Simulation summary

compound & space group & theory & result \\
\hline
RbSmC2O6 & C2/c & r2SCAN meta-GGA & electron density-of-states effective mass 1.3 m_e; N_c at 300 K 3.7e+19 cm⁻³; energy of the next conduction band above the lowest one 0.24 eV; effective mass of holes 4.7 m_e; density of states effective mass of holes 6.6 m_e; effective valence band density of states (300 K) 4.3e+20 cm⁻³ \\
K3BS3O12 & Ibca & r2SCAN meta-GGA & electron density-of-states effective mass 0.61 m_e; N_c at 300 K 1.2e+19 cm⁻³; energy of the next conduction band above the lowest one 0.70 eV; density of states effective mass of holes 26 m_e; effective valence band density of states (300 K) 3.3e+21 cm⁻³; valence-band separation E_v1 − E_v2 0.00 eV \\
8H-barium manganite & P63/mmc & r2SCAN+U & electron density-of-states effective mass 3.5 m_e; N_c at 300 K 1.7e+20 cm⁻³; splitting between the lowest CB and the next like-spin CB 0.00 eV; effective mass of holes 3.4 m_e; density of states effective mass of holes 3.1 m_e; effective valence band density of states (300 K) 1.4e+20 cm⁻³ \\
Pa2CuTl2S6 & C2/m & r2SCAN+rVV10 & electron density-of-states effective mass 4.2 m_e; N_c at 300 K 2.1e+20 cm⁻³; splitting between the lowest CB and the next like-spin CB 0.01 eV; absolute energy difference between the majority- and minority-spin conduction band edges 0.23 eV; effective mass of holes 25 m_e; density of states effective mass of holes 11 m_e \\
RaP3 & C2/m & r2SCAN+rVV10 & electron density-of-states effective mass 0.76 m_e; N_c at 300 K 1.7e+19 cm⁻³; energy of the next conduction band above the lowest one 0.63 eV; effective mass of holes 1.2 m_e; density of states effective mass of holes 2.1 m_e; effective valence band density of states (300 K) 7.4e+19 cm⁻³ \\
TaScBa2S6 & P21/c & r2SCAN meta-GGA & electron density-of-states effective mass 1.3 m_e; N_c at 300 K 3.5e+19 cm⁻³; energy of the next conduction band above the lowest one 0.00 eV; effective mass of holes 1.7 m_e; density of states effective mass of holes 4.5 m_e; effective valence band density of states (300 K) 2.4e+20 cm⁻³ \\
C11H19ClN2Pd & P-1 & r2SCAN+rVV10 & electron density-of-states effective mass 5.1 m_e; N_c at 300 K 2.9e+20 cm⁻³; energy of the next conduction band above the lowest one 0.18 eV; effective mass of holes 40 m_e; density of states effective mass of holes 14 m_e; effective valence band density of states (300 K) 1.3e+21 cm⁻³ \\
SnRuCoNb & F-43m & r2SCAN meta-GGA & electron density-of-states effective mass 0.51 m_e; N_c at 300 K 9.2e+18 cm⁻³; splitting between the lowest CB and the next like-spin CB 0.36 eV; absolute energy difference between the majority- and minority-spin conduction band edges 0.13 eV; effective mass of holes 1.4 m_e; density of states effective mass of holes 6.4 m_e \\
MoZrBaN4 & P21/m & r2SCAN meta-GGA & electron density-of-states effective mass 1.7 m_e; N_c at 300 K 5.6e+19 cm⁻³; energy of the next conduction band above the lowest one 0.29 eV; effective mass of holes 1.7 m_e; density of states effective mass of holes 4.1 m_e; effective valence band density of states (300 K) 2.1e+20 cm⁻³ \\
BiCaLiCl6 & P-31c & r2SCAN+rVV10 & electron density-of-states effective mass 4.0 m_e; N_c at 300 K 2e+20 cm⁻³; energy of the next conduction band above the lowest one 0.00 eV; effective mass of holes 7.8 m_e; density of states effective mass of holes 15 m_e; effective valence band density of states (300 K) 1.5e+21 cm⁻³ \\
ZrAg2Te3 & C2/m & r2SCAN+rVV10 & electron density-of-states effective mass 2.7 m_e; N_c at 300 K 1.1e+20 cm⁻³; energy of the next conduction band above the lowest one 0.27 eV; effective mass of holes 0.38 m_e; density of states effective mass of holes 0.64 m_e; effective valence band density of states (300 K) 1.3e+19 cm⁻³ \\
K7CaY2B15O30 & R32 & r2SCAN meta-GGA & electron density-of-states effective mass 0.64 m_e; N_c at 300 K 1.3e+19 cm⁻³; energy of the next conduction band above the lowest one 0.92 eV; effective mass of holes 7.0 m_e; density of states effective mass of holes 11 m_e; effective valence band density of states (300 K) 9.5e+20 cm⁻³ \\